| formula | space group | case | method | remark | 0–0 transition energy for hole capture starting from charge state 0 [eV] | E_rel (h⁺ capture at q = 0) [eV] | average vibrational quantum for hole capture by a center of charge 0 [meV] | lower bound on the electron–phonon coupling strength (Huang–Rhys S) for hole capture at defect charge 0 | classical NMP hole-capture barrier (initial charge state 0) [eV] | vertical emission energy for radiative hole capture by the 0 state [eV] |
|---|---|---|---|---|---|---|---|---|---|---|
| NbSnF7 | P21/m, No. 11 | F vacancy (V(F)), Wyckoff position 2e at (0.38, 0.25, 0.42) | r²SCAN+rVV10 with HSE06 band edges | By its imaginary polar vibration the perfect crystal would distort at 0 K, and these numbers are for the undistorted form | 3.34 | 1.35 | 57 | 23.6 | 0.74 | 1.99 |